Calculated properties

GGA-PBEsol gives Ag4Cd2InGa (Cmmm) a volume of the conventional unit cell (16 atoms) of 289.6 Å³.
GGA-PBEsol predicts that RbLaS2 (P63/mmc, no. 194) has a volume of the conventional unit cell of 237.6 Å³, a number of formula units Z of 2 and a volume per atom of 29.70 Å³.